crystal	symmetry	method	result
Ni3PdSi8	Cmmm, orthorhombic	DFT (PBEsol)	unit cell volume (24 atoms) 330.4 Å³; volume per atom 13.77 Å³
V5CuC2	Immm	BEEF-vdW	unit cell volume 181.2 Å³; number of atoms in the cell 16
cubic Laves phase Al2Tm	-	r2SCAN meta-GGA	unit cell volume (Z = 8) 466.6 Å³
Au2BaGaGe	F222, orthorhombic	PET-OMat-S (machine-learned potential)	unit cell volume 481.4 Å³; number of formula units Z 4
BeCu	Pm-3m, cubic	PET-OMAD-S (machine-learned potential)	unit cell volume 18.93 Å³; number of formula units Z 1
AlAs3In2	P3m1, trigonal	DFT (PBE)	unit cell volume 164.9 Å³; number of formula units Z 1
Ba2Na2P	P-3m1, trigonal	optB86b-vdW	unit cell volume (Z = 1) 228.4 Å³
GeTaTi2	Fm-3m, cubic	rVV10	unit cell volume 261.6 Å³; number of atoms in the cell 16; volume per atom 16.35 Å³
FeMnNi	Cm, monoclinic	DFT (PBE)	unit cell volume 66.04 Å³; number of formula units Z 2
Cd3O5Si	P-43m, cubic	r2SCAN meta-GGA	unit cell volume 116.4 Å³; number of formula units Z 1; volume per atom 12.93 Å³
I6Mg2Mn	P-31m, trigonal	SCAN+rVV10	unit cell volume (9 atoms) 306.8 Å³; volume per atom 34.09 Å³
CO2	C222_1, orthorhombic	r2SCAN meta-GGA	unit cell volume 187.9 Å³; number of formula units Z 8; volume per atom 7.830 Å³
TiNi	R-3m	r2SCAN+rVV10	unit cell volume (hexagonal axes, Z = 3) 81.94 Å³
Hf5N8Si	R-3m, rhombohedral	MACE-MPA-0+D3(BJ) (machine-learned potential)	unit cell volume (hexagonal axes, 42 atoms) 510.2 Å³
Bi5Fe2O12	C2/m, monoclinic	r2SCAN+U	unit cell volume (Z = 2) 517.2 Å³
klockmannite CuSe	P6_3/mmc, hexagonal	r2SCAN meta-GGA	unit cell volume (Z = 6) 238.6 Å³